Simulation summary

Q: What does r2SCAN shifted to the HSE06 gap give for monoclinic potassium scandium double tungstate (C2/c)?
A: The photon energy at which the direct absorption coefficient reaches 1 μm⁻¹ is 4.90 eV, the theoretical onset energy in excess of the band gap Eg is 0.21 eV, the photon energy at which the direct absorption coefficient reaches 10 μm⁻¹ is 5.07 eV, the direct absorption coefficient at 589 nm is 0.00 per μm and the ideal solar conversion efficiency of a 0.5 micron thick PV cell without phonon-assisted absorption is 0.0 %.

Task: estimate the DFT (r2SCAN) result for VW2Cr3 (P4/mmm).
Answer: local magnetic moment on V -0.99 μB and local magnetic moment on W -0.31 μB